Computed values

Pb5CdSe3Te3 in P1, neutral Pb vacancy (next to 5 Se and 1 Te), 24-atom cell; GGA-PBEsol; mean outward relaxation of the nearest neighbours around the defect: 0.053 Å; maximum host-atom displacement Δr_max: 0.164 Å
matlockite-type yttrium oxychloride, neutral missing yttrium atom, 24-atom cell; r²SCAN; mean outward relaxation of the nearest neighbours around the defect: 0.139 Å; maximum host-atom displacement Δr_max: 0.145 Å
Co2In3 in P-3m1, neutral missing indium atom (11-fold site), 30-atom cell; r²SCAN; mean outward relaxation of the nearest neighbours around the defect: -0.172 Å